DFT-r2SCAN predicts that LiAlSn₂O₆ (space group R3, #146) has a unit cell volume (hexagonal axes, 30 atoms) of 316.8 Å³.
r²SCAN+rVV10 gives Fr₂LiNbSe₄ (space group Fddd, #70) a unit cell volume of 2296 Å³, a number of atoms in the cell of 64 and a volume per atom of 35.87 Å³.
DFT (LDA) gives zinc tin nitride (space group P3m1, #156) a unit cell volume (Z = 1) of 53.08 Å³.
DFT-r2SCAN predicts that MoWFe₂As₄ (space group Pm, #6) has a unit cell volume of 124.2 Å³ and a number of formula units Z of 1.
r²SCAN+rVV10 gives Ba₁₂InC₁₈H₄ (space group C2/m, #12) a unit cell volume (Z = 4) of 2972 Å³.
DFT-HSE06 gives NaAgIn₂S₂Te₂ (space group C2, #5) a unit cell volume of 482.4 Å³ and a number of atoms in the cell of 16.
DFT-r2SCAN gives Ti₃Ge (space group I4̄, #82) a unit cell volume (32 atoms) of 535.7 Å³.
DFT-PBEsol gives PbZnSnSe₄ (space group I4̄, #82) a unit cell volume of 425.3 Å³ and a number of atoms in the cell of 14.